Computed values

1. Cs$_3$KPu$_2$Br$_9$ [No. 2]: r2SCAN+U magnetic moment 0.00 μB/atom
2. Ga$_4$BiSb$_3$ [No. 215]: DFT (r2SCAN) magnetic moment 0.00 μB/atom
3. TiRuIrSn [No. 119]: PET-OMAD-S (machine-learned potential) bulk modulus B 217 GPa
4. Cmce Ga(100) on Pm-3m Ni3Ge(111): r2SCAN+rVV10 work of separation (WoS) 2.71 J/m^2, minimum distance across the interface d$_{min}$ 2.38 Å, contact potential -0.60 eV
5. BaPt2InSn [P21/m]: DFT (r2SCAN) bulk modulus B 86 GPa
6. Fe$_6$Al$_5$Ge [No. 10]: DFT (r2SCAN) cohesive energy of the solid 4.30 eV per atom, theoretical density 5.85 g/cm³
7. Zn$_3$Be$_2$GeP$_2$Se$_4$ [No. 115], temperature: 300: Boltzmann equation in PET-MAD, on a structure that the potential relaxed and DFT didn't ratio of coherences' conductivity κ$_C$ to total lattice thermal conductivity at 300 K (Boltzmann equation, machine-learned force field) 0.46 %, fraction of the scattering of heat-carrying phonons arising from four-phonon (4ph) processes at 300 K in a Boltzmann transport calculation with a machine learning interatomic potential (MLIP) 7.8 %, phonon mean free path at 50% cumulative lattice thermal conductivity at 300 K (BTE, machine-learning potential) 195.3 nm, lattice thermal conductivity κ$_a$ at 300 K (Boltzmann transport, ML potential) 28.22 W m⁻¹ K⁻¹, lattice thermal conductivity along the b axis at 300 K from the Boltzmann transport equation with a machine-learning potential 28.22 W m⁻¹ K⁻¹, lattice contribution to the c-axis thermal conductivity at 300 K from Boltzmann transport theory with a machine learning potential (MLP) 14.69 W m⁻¹ K⁻¹
8. AgGa$_2$AsSe$_2$ [No. 119], Ag on the Ga site (AgGa), under the most favorable growth conditions for the defect: r2SCAN+rVV10 with HSE06 band edges (remark: further charges may be stable) E$_{form}$ at the VBM (q = -1) 1.73 eV, E$_{form}$ at the VBM (q = -2) 2.54 eV
9. Na$_2$PuSbSe$_4$ [No. 10]: r2SCAN+rVV10 average Bader charge of Na 0.86 e, average Bader charge of Pu 1.72 e, average Bader charge of Sb 1.08 e, average Bader charge of Se -1.13 e
10. tetragonal InGaSb$_2$(100) [zincblende (110)]/cubic CaF$_2$(110): r2SCAN+rVV10 with HSE06 band edges valence band discontinuity ΔE$_v$ (positive if higher in the film) 6.08 eV
11. Rb$_2$NbCl$_6$ [No. 225]: r2SCAN+rVV10 formation energy from the elements -2.01 eV per atom [measured: formation enthalpy -1619 kJ/mol]
12. Sr$_3$Si$_8$P$_{14}$ [No. 14]: r2SCAN shifted to the HSE06 gap refractive index in the long-wavelength limit 3.01, high-frequency dielectric constant 9.07, index of refraction n for 589 nm light 3.49, Δn (long-wavelength limit) 0.082, birefringence Δn at 589 nm 0.189, lowest photon energy with direct absorption coefficient α$_{dir}$ ≥ 1 μm⁻¹ 2.14 eV
13. In$_4$PAsSb$_2$ [No. 38]: DFT (r2SCAN) (remark: without LO-TO splitting) top zone-centre optical mode 280 1/cm
14. HfZrRuRh (110) [No. 216], 4.6 Å slab: HLE17 D(E) averaged from about 0.2 eV below to about 0.2 eV above E$_F$ 0.746 states/eV per atom
15. V$_3$IrNi$_3$Si$_5$ [No. 160]: BEEF-vdW calculated band-gap energy 0.00 eV
16. CeFe2GeO6 [C2/m, monoclinic]: r2SCAN+U conduction-band density-of-states effective mass 32 mₑ, N$_C$ (300 K) 4.5e+21 cm⁻³, gap to the next-higher conduction band in the same spin channel 0.01 eV, valence-band hole effective mass 6.6 mₑ, effective hole mass for density of states calculations 9.0 mₑ, valence band effective density of states N$_v$ at 300 K 6.8e+20 cm⁻³